Computed values

According to PET-OMAD-S (machine-learned potential), Ga4InSb5 (space group Imm2, No. 44) has a lowest ω_opt(Γ) (< 0 if imaginary) of 37.18 1/cm.
According to DFT (PBEsol), CuGa7 (space group Fm-3m, No. 225) has a lowest ω_opt(Γ) (< 0 if imaginary) of -30.23 1/cm.
According to MACE-MPA-0 (machine-learned potential), NbW2Mo2C5 (space group P3m1, No. 156) has a lowest ω_opt(Γ) (< 0 if imaginary) of 68.60 1/cm.
According to PET-OMAD-S+D3(BJ) (machine-learned potential), InAl4As2Sb3 (space group Cm, No. 8) (+2% axial strain along [010] at fixed cross-section) has a lowest ω_opt(Γ) (< 0 if imaginary) of 39.70 1/cm.
At the DFT (PBEsol) level, TiNi4 (space group I4/m) shows a lowest ω_opt(Γ) (< 0 if imaginary) of 170.0 1/cm.
According to rVV10, Mo2TiS3Se3 (space group R3) has a lowest ω_opt(Γ) (< 0 if imaginary) of -70.61 1/cm.
According to DFT (PBEsol), Pd4CuIn (space group C2/m, No. 12) has a lowest ω_opt(Γ) (< 0 if imaginary) of 103.7 1/cm.
According to DFT (LDA), KLiHgF6 (space group P312, No. 149) has a lowest ω_opt(Γ) (< 0 if imaginary) of 60.60 1/cm.
At the PET-OMat-S (machine-learned potential) level, In5Ga2P5As2 (space group R3m, No. 160) shows a lowest ω_opt(Γ) (< 0 if imaginary) of 29.76 1/cm.
According to DFT (r2SCAN), Hg2Be4S3Se3 (space group P3m1, No. 156) has a lowest ω_opt(Γ) (< 0 if imaginary) of 24.08 1/cm.
According to sX-LDA, wurtzite CdTe (space group P6_3mc, No. 186) (+0.5% axial strain in the [0001] direction) has a lowest ω_opt(Γ) (< 0 if imaginary) of 30.22 1/cm.
At the rVV10 level, TeBr3 (space group Cm, No. 8) shows a lowest ω_opt(Γ) (< 0 if imaginary) of 32.14 1/cm.